Calculations on rhombohedral LuMg₂Cr₃S₈ [R-3m] with r2SCAN meta-GGA yield an energy above the hull (EAH) of 37 meV/atom, a cohesive energy per atom of 4.43 eV per atom and a theoretical density of 3.78 g cm⁻³.